Simulation summary

We ran r2SCAN+rVV10 on HgWAsPSe2 in P3m1 and found that its conventional cell volume is 134.8 Å³ and its number of formula units Z is 1. We ran rMS-RPBEl on Ba3ScTi2O9 in P-3m1 (remark: doubtful) and found that its conventional cell volume is 206.1 Å³, its number of formula units Z is 1 and its volume per atom is 13.74 Å³. We ran HISS on SnTiCaBaO6 in F-43m and found that its conventional cell volume (40 atoms) is 501.6 Å³. When BaVNiP2 in I-4m2 is calculated with SevenNet-0 (machine-learned potential), the conventional cell volume is 193.0 Å³, the number of atoms in the cell is 10 and the volume per atom is 19.30 Å³. When Au4Sc3 in I4/mmm is calculated with PBEsol, the conventional cell volume is 263.7 Å³ and the number of formula units Z is 2. We ran r2SCAN+rVV10 on palladium diselenide (PdSe2) in P2_1/c and found that its conventional cell volume is 132.0 Å³, its number of formula units Z is 2 and its volume per atom is 22.00 Å³. We ran r²SCAN on Zn2Na14S9 in P-3 and found that its conventional cell volume is 576.2 Å³ and its number of formula units Z is 1. We ran r2SCAN+SOC on TaSrNO2 in Pmc2_1 and found that its conventional cell volume is 132.2 Å³ and its number of formula units Z is 2.